Formula  Space group  Method  Cell volume V [Å³]  Number of atoms in the cell
ordered PbSe0.5Te0.5  P4/nmm  r²SCAN+rVV10  253.2  8